DFT results

crystal; space group; functional; Sommerfeld coefficient with SOC [mJ/(mol K²)]
Ta2Te2S; P21/m; PBEsol with the coupling to phonons, with spin-orbit coupling; 8.18